Simulation summary

Crystal; Symmetry; Functional; Remark; Result
CrPt; P4/mmm; MACE-MPA-0 (machine-learned potential); not the ground state; "unit-cell volume (2 atoms) 28.72 Å³; volume per atom 14.36 Å³"
trigonal Hg3SbF6; No. 162; r2SCAN+rVV10; -; "unit-cell volume (10 atoms) 164.0 Å³; volume per atom 16.40 Å³"
Ca2SiTe4; P2/m; DFT (PBEsol); -; unit-cell volume (7 atoms) 205.7 Å³
tetragonal GaInSb2; No. 123; DFT (PBEsol); -; "unit-cell volume 101.8 Å³; number of formula units Z 1; volume per atom 25.46 Å³"